Simulation summary

formula & symmetry & method & bulk modulus B$_{0}$ [GPa] \\
\hline
AlPdRbF$_{6}$ & Pnma & r2SCAN & 41 \\
Ir$_{5}$Ru$_{4}$ & I4/mmm & r2SCAN & 363 \\